First-principles data

Within r²SCAN+rVV10, Rb<sub>4</sub>Pu<sub>3</sub>HfS<sub>8</sub> (R-3m) is found to have a density of states at the Fermi energy of 0.53 per eV per atom.